{"formula": "AgTlSe2", "sg": "R-3m, rhombohedral", "xc": "HSE06 hybrid DFT", "remark": "without LO-TO splitting", "top zone-centre optical mode [1/cm]": 125}
{"formula": "Pd2Cu2Ag3", "sg": "Cm", "case": "+2% biaxial strain in the (010) plane", "xc": "DFT-LDA", "calculated band-gap energy [eV]": 0.00}
{"formula": "Cu2GeTe3", "sg": "P1, triclinic", "xc": "r²SCAN+rVV10", "Fermi-level density of states g(EF) in the presence of SOC [per eV per atom]": 0.19}
{"formula": "Ag8Zn2Ga", "sg": "C2/m, monoclinic", "xc": "r2SCAN meta-GGA", "Bader volume averaged over Ag sites [Å3]": 17.4, "Bader volume averaged over Zn sites [Å3]": 13.6, "Bader volume averaged over Ga sites [Å3]": 15.5}
{"formula": "W2NiB2", "sg": "Immm", "case": "C substituting for B, 1 in 14", "xc": "r2SCAN meta-GGA", "substitution energy E_sub [eV]": 2.23}
{"formula": "Sr2CuO2F2", "sg": "I4/mmm, tetragonal", "xc": "r2SCAN meta-GGA", "volume per atom [A^3/atom]": 14.3}
{"formula": "Lu(HSeO3)(SeO3)·2H2O", "sg": "P212121, orthorhombic", "xc": "r²SCAN+rVV10", "NN H–O separation [angstrom]": 0.97, "NN Se–O separation [angstrom]": 1.68, "NN Lu–O separation [angstrom]": 2.22}
{"formula": "C12H14CdCl2N2", "sg": "P21/c, monoclinic", "xc": "r²SCAN+rVV10", "C11 [GPa]": 25.8, "C12 [GPa]": 3.2, "C13 [GPa]": 10.9, "C22 [GPa]": 40.9, "C23 [GPa]": 8.9, "C33 [GPa]": 19.1}